Computed values

According to mBEEF, the (10-10) surface of Mg3Pd2Ag3 (P-62m) (12.6 Å film) (remark: doubtful: it includes the strain energy of another functional's geometry) has an E_surf of 1.18 J m-2.

At the DFT-HSE06 level, NaYSi2O6 (C2/c) shows a calculated E_gap of 6.75 eV.

At the DFT-r2SCAN level, Y6P2Se3S (C2/m) (remark: metallic, and in good metals electrons carry most of the heat) shows a bulk modulus divided by modulus of rigidity of 1.56, a longitudinal wave velocity of 5.56 km/s, a speed of sound (transverse waves) of 3.27 km/s, a Debye velocity of 3.62 km/s, a Debye temperature θD of 378 K and a minimal lattice thermal conductivity (k_min) of 0.83 W/(m K).

At the DFT-r2SCAN level, ScCu6Si2 (P4/mmm) shows a wavelength of the dip in R(λ) of 520 nm and a R at the reflectance dip of 42 %.

According to rVV10, hafnium ditelluride (HfTe2) (C2/m) has a volume per atom of 31.4 Å^3/atom.

According to r2SCAN with HSE06 band edges, the N_Sn defect in orthorhombic dicalcium stannide (in the growth regime where the defect forms most readily) has a ΔHf (EF = E_VBM + Eg/2) of 1.69 eV.

According to DFT-PBEsol, AgHg2GaS4 (I-42m) ((001) biaxial strain, ε = +2%) has a lowest optical phonon frequency at Γ (imaginary shown as negative) of 29.18 cm-1.

At the r2SCAN+U level, AgBiCo2F8 (Cmmm) shows a number of 4d electrons per silver atom in filled states of 9.9, an occupied Ag 4d band centre relative to the VBM of -1.05 eV, a number of 6s electrons per bismuth atom in filled states of 1.9, an occupied Bi 6s band centre relative to the VBM of -8.95 eV, a number of 6p electrons per bismuth atom in filled states of 0.9 and an occupied Bi 6p band centre relative to the VBM of -5.92 eV.